Crystal & Space group & Functional & Result \\
\hline
CeGaSb$_{2}$ & C222$_{1}$, No. 20 & DFT (PBE) & volume of the conventional unit cell (Z = 4) 430.7 Å³ \\
TlPd2GaSe4 & P4/nmm & hybrid DFT (HSE06) & volume of the conventional unit cell (Z = 2) 379.2 Å³ \\
Sr2Mg2SiGe & Pmc21 & DFT (PBEsol) & unit-cell volume (12 atoms) 299.0 Å³; volume per atom 24.92 Å³ \\
F$_{3}$HgNi & Pm-3m, No. 221 & DFT (PBEsol) & cell volume V 64.04 Å³; number of formula units Z 1 \\
TaNbO5 & Pmm2 & DFT (PBEsol) & unit cell volume 193.7 Å³; number of atoms in the cell 14 \\
potassium tricyanomethide & Pmmn, No. 59 & DFT (r2SCAN) & unit cell volume 292.0 Å³; number of formula units Z 2; volume per atom 18.25 Å³ \\
Cu$_{3}$Ni & P-6m2, No. 187 & EAM (force field) & unit cell volume (4 atoms) 47.09 Å³ \\
AlB2-type tantalum diboride & P6/mmm, No. 191 & MS2 & cell volume 27.12 Å³; number of formula units Z 1 \\
CHfNTi & P4/mmm, No. 123 & DFT (PBEsol) & cell volume V 43.09 Å³; number of atoms in the cell 4 \\
Pd$_{3}$Sb$_{4}$Sr$_{2}$Y & P-4m2, No. 115 & r2SCAN+rVV10 & volume of the conventional unit cell (10 atoms) 251.4 Å³ \\
CuNiZn$_{2}$ & I4/mmm, No. 139 & DFT (r2SCAN) & unit cell volume 95.92 Å³; number of atoms in the cell 8 \\
O$_{6}$PbSSr & P312, No. 149 & HISS+SOC & cell volume (9 atoms) 117.6 Å³; volume per atom 13.06 Å³ \\
Br$_{6}$Na$_{2}$Te & Fm-3m, No. 225 & PBEsol+D3(BJ) & unit cell volume 1062 Å³; number of atoms in the cell 36; volume per atom 29.50 Å³ \\
ε-Cu3Sn & Pmmn & PBE+rVV10L & unit-cell volume (8 atoms) 115.2 Å³; volume per atom 14.40 Å³ \\
Li$_{3}$O$_{4}$U & I4/mmm, No. 139 & r2SCAN+U & unit cell volume 167.4 Å³; number of atoms in the cell 16 \\
calcium zirconium trioxide & Cmcm, No. 63 & MACE-MPA-0+D3(BJ) (machine-learned potential) & unit cell volume (40 atoms) 532.0 Å³; volume per atom 13.30 Å³ \\